crystal	space group	method	result
AlScCl6	R3	PBE+D3(BJ)	cell volume (hexagonal axes) 573.4 Å³; number of formula units Z 3
Cu13Ga2	C2/m	r²SCAN	cell volume 354.6 Å³; number of formula units Z 2; volume per atom 11.82 Å³
AlHS2	No. 9	r²SCAN	cell volume (Z = 4) 310.4 Å³; volume per atom 19.40 Å³
Ho4O4(BO3)Cl	No. 14	r2SCAN+rVV10	cell volume (Z = 4) 705.1 Å³; volume per atom 13.56 Å³
CoPdGe	P4/nmm	PBEsol	cell volume (6 atoms) 79.72 Å³
KPuO4	No. 15	r2SCAN+U	cell volume (24 atoms) 383.0 Å³; volume per atom 15.96 Å³
ZnCdO2	P-6m2	PBEsol	cell volume 53.73 Å³; number of atoms in the cell 4
Pd2CuAl3	P-3m1	HSE06	cell volume (6 atoms) 83.34 Å³
VRu2Ir6	No. 12	r²SCAN	cell volume (18 atoms) 250.2 Å³
Ba2ZrTiO6	No. 25	WC	cell volume (10 atoms) 138.3 Å³
Li2Ni4AsP3	Amm2	SOGGA11	cell volume 277.0 Å³; number of formula units Z 2
BaZn3Al2	No. 62	r²SCAN	cell volume (Z = 4) 492.0 Å³